Crystal & Symmetry & Theory & Magnetic moment per formula unit [μB] \\
\hline
CdInF$_5$ & C2/c, #15 & r²SCAN & 0.00 \\
Mn$_2$SnO$_4$ & Imma, #74 & r²SCAN & 0.01 \\
TiSn$_2$O$_6$ & P$\bar{4}$2$_1$m, #113 & r²SCAN & 0.00 \\
HgCdSn$_2$P$_4$ & I$\bar{4}$, #82 & r2SCAN+rVV10 & 0.00 \\
Nb$_4$CN$_2$S$_2$ & P$\bar{3}$m1, #164 & vdW-DF3-opt2 & 0.00 \\
Fe$_8$Ga & I4/mmm, #139 & r²SCAN & 20.91 \\
KCuSe & P63/mmc & HSEsol & 0.00 \\
HgTi$_2$Te$_4$ & Fd$\bar{3}$m, #227 & r²SCAN & 1.98 \\